DFT results

K6Si2O7 (space group P21/c), As on Si's site by r²SCAN with HSE06 band edges => emission linewidth at 300 K for hole capture by the -1 charge state 0.72 eV
wolframite-type GaTaO4, Ga self-interstitial by r²SCAN with HSE06 band edges (remark: further charges may be stable) => emission linewidth at 300 K for hole capture by the +2 charge state 0.69 eV
Sr3Te2S (space group I4/mmm), missing Te atom by r²SCAN+rVV10 with HSE06 band edges (remark: further charges may be stable) => emission FWHM at 300 K for electron capture in charge state +2 0.37 eV
Sr2GaAlSe5 (space group Cmc21), Ga on Sr's site, site 4a at 0 0.12 0.38 by r²SCAN+rVV10 with HSE06 band edges (remark: further charges may be stable) => emission linewidth at 300 K for hole capture by the 0 charge state 0.43 eV
Cu2ZnSnS4 (space group Pmn21), Er on Cu's site by r²SCAN with HSE06 band edges (remark: further charges may be stable) => emission linewidth at 300 K for hole capture by the +1 charge state 0.35 eV
Sr7Hf(BO3)6 (space group R-3), Al on Hf's site by r²SCAN with HSE06 band edges (remark: further charges may be stable) => emission FWHM at 300 K for electron capture in charge state 0 0.81 eV
Mg2SnGeN4 (space group Pmn2_1), C dopant on a N site, Wyckoff site 4b, x = 0.23, y = 0.82, z = 0.11 by r²SCAN with HSE06 band edges (remark: further charges may be stable) => emission linewidth at 300 K for hole capture by the -1 charge state 0.45 eV
BaPd2S4 (space group P2_1/m), Br dopant on a S site, Wyckoff 2e, x = 0.8, y = 0.25, z = 0.51 by r²SCAN with HSE06 band edges => emission FWHM at 300 K for electron capture in charge state +1 0.33 eV